DFT results

C15 YFe2 (Fd-3m, #227)
functional: LDA
unit cell volume (24 atoms): 345.4 Å³

Hf3 Zr1 (Pmm2, #25)
functional: PBEsol
cell volume V (4 atoms): 87.29 Å³
volume per atom: 21.82 Å³

TiTa4NbC6 (P3m1)
functional: rMS-RPBEl
unit cell volume: 131.8 Å³
number of atoms in the cell: 12
volume per atom: 10.99 Å³

Ge1 Si1 (Iba2, #45)
functional: PBEsol
unit cell volume (16 atoms): 310.2 Å³